Calculated properties

## CsRbAu2O4 (Amm2), at 3 GPa
DD-r²SCANH results
calculated energy gap: 4.56 eV

## C23H6F10O2S2 (#2), at 2 GPa
rVV10 results
calculated energy gap: 1.09 eV

## YScAlN3 (P3m1)
mBJ results
calculated energy gap: 1.26 eV

## Sn7Sc3 (#65)
r²SCAN results
calculated energy gap: 0.00 eV

## Dy2RbCl7 (#62)
HSE results
remark: 4f levels left out
calculated energy gap: 5.82 eV

## C11H10Cu2I2N2S (#2)
HSE results
calculated energy gap: 2.78 eV

## TiBaN2 (#129)
HSE results
calculated energy gap: 1.74 eV

## MgFeVP4O14 (#1)
HSE results
calculated energy gap: 2.91 eV

## NiPtCo4 (#191)
DFT-LDA results
calculated energy gap: 0.00 eV

## α-quartz SiO2 (P3221), +1% biaxial strain in the (0001) plane
HSE results
calculated energy gap: 7.75 eV
experiment: unstrained SiO2 (quartz, P3121): band gap = 9.0 eV (approximate)

## Ca3PdAg2 (P4/mmm)
HSE results
calculated energy gap: 0.00 eV

## Cu5Zn4In (P4/mmm), -0.8% uniaxial strain along [110]
r²SCAN results
calculated energy gap: 0.00 eV

## BeLi2Si (#216)
DFT-LDA results
calculated energy gap: 0.39 eV

## C24H28B2N4Ni (#2)
HSE results
calculated energy gap: 4.10 eV

## TaCl4F (I-4)
HSE results
calculated energy gap: 4.33 eV

## CrVMoWC2 (#99), on the lattice of NbMoVCrC2
HSE results
calculated energy gap: 0.00 eV

## BaPt2Zn2 (I4/mmm), (100) surface, 6.5 Å film
HSE results
calculated energy gap: 0.00 eV

## Ca3Fe7Si6O24 (P1)
HSE results
calculated energy gap: 2.24 eV

## ordered Ac2Se0.5S2.5 (#71)
HSE results
calculated energy gap: 1.90 eV

## Zn2Rh3Sb (#164), -2.4% uniaxial strain along [11-20]
GGA-PBEsol results
calculated energy gap: 0.00 eV

## Ga2SrB2N (#139)
HSE results
calculated energy gap: 0.00 eV

## In4Te2SeS (#160)
HSE06+D3 results
calculated energy gap: 0.99 eV

## stannite-type silver zinc tin sulfide, -1% biaxial strain in the (110) plane
GLLB-SC results
calculated energy gap: 1.27 eV

## Cs2KPbF8 (P2/m)
HSE results
calculated energy gap: 4.11 eV

## ZrKCs2OBr5 (#107)
evGW0@PBEsol results
calculated energy gap: 5.97 eV

## Sc3Y3P2As3Sb (#8)
GGA-PBEsol results
calculated energy gap: 0.00 eV

## Mn3FeS6 (Pm)
HSE results
calculated energy gap: 1.74 eV

## InMnCl6 (#5)
HSE results
calculated energy gap: 1.48 eV

## VMnLiF6 (#150)
HSE results
calculated energy gap: 3.70 eV

## SnGa24Ge5O48 (#10)
r²SCANh results
calculated energy gap: 4.04 eV

## copper(III) fluoride (CuF3) (#182), -3% biaxial strain in the (10-10) plane
HSE results
calculated energy gap: 0.40 eV

## Be2BaAsP (#107)
HSE results
calculated energy gap: 0.71 eV